Simulation summary

| crystal | symmetry | case | experimental value | theory | remark | result |
|---|---|---|---|---|---|---|
| Na(110)/Sm(0001) stack | - | - | - | r2SCAN+rVV10 | - | work of separation (WoS) 1.01 J m⁻²; shortest interatomic distance across the interface 3.43 Å; Φ(Na) − Φ(Sm) -0.454 eV |
| Ni2O6SbSc | R3 | - | - | r2SCAN | - | average volume per atom 10.8 Å³/atom |
| Cu2In | Cmcm | (001) biaxial strain, ε = +0.5% | - | PBEsol | - | average DOS within approximately ±0.2 eV of the Fermi level 0.279 states/eV per atom; strain energy Es 0.204 meV/atom; mean in-plane stress σ∥ (positive = tensile) 0.457 GPa |
| CaGeP2 | C2/c | - | - | r2SCAN | - | hull distance 75 meV/atom; cohesive energy Ec 3.83 eV atom⁻¹; ρ 3.23 g/cc |
| Co3Mg2O8 | P-1 | at 600 kelvin | - | r2SCAN+U | - | Λ_median of heat-carrying phonons 21 nm; median phonon group velocity (heat-carrying modes) 4.5 km s⁻¹; median τ of heat-carrying phonons 4.2 ps |
| F4Mn | P21/c | - | - | r2SCAN+U+rVV10 | - | Vzz(Mn) 3.75 ×10²¹ V/m²; manganese electric field gradient (EFG) asymmetry parameter 0.41; magnitude of the Mn quadrupole coupling constant 29.9 MHz; highest pure quadrupole resonance frequency of manganese 8.70 MHz |
| SbTeTh2 | R-3m | - | - | r2SCAN | - | bulk modulus B 83 GPa |
| NaTl3(SeO4)2 | P-3m1 | - | - | r2SCAN shifted to the HSE06 gap | - | long-wavelength refractive index 1.93; electronic part of the relative permittivity (εel) 3.71; index of refraction n for 589 nm light 1.97; long-wavelength birefringence 0.041; optical anisotropy Δn (589 nm) 0.048; Abbe number 27 |
| Ca3Cu3Mg | Cmcm | - | - | r2SCAN | - | orbital-resolved DOS at EF for Ca 3d (eV⁻¹ per Ca atom) 0.52; orbital-resolved DOS at EF for Cu 3d (eV⁻¹ per Cu atom) 0.066 |
| F12Rb2SrZn3 | R-3m | - | - | r2SCAN | - | spin polarisation of the current -100 % |
| CaSc2Rh3 | P4/mmm | - | - | r2SCAN | - | mean Bader basin volume V_Bader of Ca 12.7 Å^3; mean Bader basin volume V_Bader of Sc 10.1 Å^3; mean Bader basin volume V_Bader of Rh 24.1 Å^3 |
| Ce3N8NpSr3 | R-3m | - | - | r2SCAN shifted to the HSE06 gap | - | calculated excess of the optical onset over the energy gap 0.06 eV; absorption threshold for vertical transitions at α = 10 μm⁻¹ 3.23 eV; direct-transition absorption coefficient α(589 nm) 0.00 per μm; ideal solar cell efficiency η (thickness L = 0.5 μm, direct absorption) 11.9 % |
| TeSe | P1 | self-trapped hole | - | r2SCAN+rVV10 | no self-trapped carrier was found | trapping energy 0.00 eV |
| BeZn2STe2 | P63mc | - | - | HSE06 | - | calculated smallest valence-to-conduction band gap at the same k-point 1.474 eV |
| Ba3AgAu3 | Imm2 | - | - | r2SCAN | - | density of states at the Fermi energy including spin-orbit interaction 0.62 per eV per atom |
| V3W2Mo3 | Immm | - | - | N12 | - | average DOS within approximately ±0.2 eV of the Fermi level 0.566 states/eV per atom |
| CdCl2Cs2F2 | I4/mmm | - | - | HSE06 | - | calculated Eg (direct) 5.53 eV; calculated band-gap energy (incl. SOC) 5.32 eV |
| Ge2SrZn2 | I4/mmm | - | - | r2SCAN | - | free-carrier plasma energy without interband screening 3.68 eV; lowest unscreened intraband plasma energy over electric-field directions 2.99 eV; lowest plasmon excitation energy 13.90 eV; absorptance averaged over the solar spectrum in the opaque limit 48 %; visible light transmittance of a 10 nm film 20 %; energy width ΔE of the hyperbolic window 0.00 eV |
| Ba3MnUS6 | R-3c | - | - | HSE06 | - | calculated bandgap energy 2.21 eV |
| AgBa2Pt | P21/m | - | - | r2SCAN | - | bulk modulus B 34 GPa |
| VN(100)/Sr2TiO4(001) stack | - | - | - | r2SCAN+rVV10 | this method failed a lab check: work of separation | work of separation (WoS) 0.84 J m⁻² |
| CoNi5S8 | I-4m2 | S(i)^{0}, 28-atom supercell, elemental reference states | - | PBEsol | - | formation enthalpy 2.69 eV |
| Co2NiSi2 | P3m1 | - | - | r2SCAN | - | average DOS within approximately ±0.2 eV of the Fermi level 0.692 states/eV per atom; near-EF spin polarization -44.83 %; maximum local spin moment 1.903 μB |
| CaSnTe2 | R-3m | - | - | PET-MAD-S 1.6 (machine-learned potential) | - | VRH shear modulus G 25.61 GPa; Young's modulus (Voigt–Reuss–Hill average) 63.02 GPa; c11 68.49 GPa; c12 17.98 GPa; c13 28.02 GPa; c33 66.11 GPa |
| Mg2O4Si | Cmc21 | Ru(Si), site fraction 1/6 | - | WC | - | total spin moment per cell 2 μB |
| P2SSc3 | Immm | - | - | r2SCAN | - | ωp 4.36 eV; rms electron group velocity at EF 7.15 ×10⁵ m/s; resistivity–mean free path product (ρλ) 18.8 ×10⁻¹⁶ Ω m²; lowest Drude plasma frequency 4.15 eV; highest plasma frequency ωp in any direction 4.60 eV; ρλ along the most favorable axis 17.4 ×10⁻¹⁶ Ω m² |
| BeCl6GeKNa | R3 | (0001) biaxial strain, ε = +1% | - | PBEsol | doubtful | orientationally averaged effective hole mass (harmonic average) 4.072 mₑ |
| Bi3Te4 | R-3m | sheet, 2 layers | - | v2-sregTM | - | work function 4.38 eV |
| B2W | Pmmn | - | B2W (hexagonal): density = 12.75 g/cm³ | r2SCAN | - | ρ 11.95 g/cc; energy above the convex hull of competing phases 13 meV/atom; cohesive energy Ec 7.13 eV atom⁻¹; density of states at the Fermi level 0.14 per eV per atom |
| Rb2SnTe5 | I4/mcm | - | Rb2SnTe5 (tetragonal): density = 5.31 g/cm³ (X-ray density) | r2SCAN+rVV10 | - | hull distance 0.0 meV/atom; cohesive energy Ec 2.87 eV atom⁻¹; ρ 5.28 g/cc; DFT+SOC formation energy -0.656 eV atom⁻¹ |
| As2Te3(100) on BaAgSb(0001) | - | - | - | r2SCAN+rVV10 with HSE06 band edges | - | barrier height for holes going from As2Te3 to BaAgSb -1.07 eV; barrier height for electrons going from BaAgSb to As2Te3 -0.759 eV |
| Ir2MoTa | I4/mmm | - | - | r2SCAN | - | orbital-resolved DOS at EF for Ta 5d (eV⁻¹ per Ta atom) 0.63; orbital-resolved DOS at EF for Mo 4d (eV⁻¹ per Mo atom) 0.99; orbital-resolved DOS at EF for Ir 5d (eV⁻¹ per Ir atom) 0.42 |